Computed values

We ran PBEsol on intermetallic TiZr3 (Pmm2, No. 25) and found that its unit-cell volume is 84.28 Å³, its number of formula units Z is 1 and its volume per atom is 21.07 Å³.
When Mg3O6Sb (R3, No. 146) is calculated with PBE, the volume of the unit cell (hexagonal axes, Z = 3) is 336.3 Å³.
When the lanthanum yttrium lutetium oxide La2YLuO6 (P-6m2, No. 187) is calculated with PBE0, the volume of the unit cell is 202.5 Å³, the number of formula units Z is 1 and the volume per atom is 20.25 Å³.
We ran r2SCAN on As3Ca2Mg5N2 (I4/mmm, No. 139) and found that its cell volume (Z = 2) is 420.0 Å³.
We ran r2SCAN on the hafnium cobalt copper germanide Hf2CoCuGe2 (P3m1, No. 156) and found that its cell volume V is 93.47 Å³ and its number of formula units Z is 1.
When Hg3STe2 (P63mc, No. 186) is calculated with Stillinger-Weber (force field), the volume of the unit cell (Z = 2) is 366.2 Å³.
When intermetallic HfPdGa (P-62m, No. 189) is calculated with r2SCAN, the cell volume V is 153.6 Å³, the number of formula units Z is 3 and the volume per atom is 17.07 Å³.
We ran MACE-MPA-0 (machine-learned potential) on the indium gallium antimonide InGa3Sb4 (P3m1, No. 156) and found that its cell volume V is 500.8 Å³ and its number of formula units Z is 2.